First-principles data

| formula | symmetry | system | method | mean U by linear response [eV] | mean V to the ligands by linear response [eV] | d share of the valence-band top by PBEsol+U+V [%] |
|---|---|---|---|---|---|---|
| CuFeO3 | #148 | element: Cu | PBEsol+U+V | 9.33 | 1.29 | 14 |